First-principles data

| Compound | Space group | Theory | Result |
|---|---|---|---|
| Sr2CuGe2O7 | P-42_1m, #113 | PET-OMat-S (machine-learned potential) | unit-cell volume (24 atoms) 371.3 Å³ |
| RhAsP | P2_1/c, #14 | r2SCAN meta-GGA | unit-cell volume 195.4 Å³; number of atoms in the cell 12; volume per atom 16.28 Å³ |
| Ti2V2Mn2FeCo | P4mm, #99 | SevenNet-0 (machine-learned potential) | unit-cell volume (Z = 1) 99.11 Å³ |
| CeGeO4 | I41/a | HSE06 hybrid DFT | unit-cell volume (Z = 4) 284.9 Å³ |